## K$_{6}$O (I4/mmm, #139)
r²SCAN results
photon-energy span of the hyperbolic band: 0.00 eV
chroma √(a*² + b*²): 18
L*: 83
CIELAB red–green component: 2
b*: 18
plasma energy (minimum over polarisation directions): 2.55 eV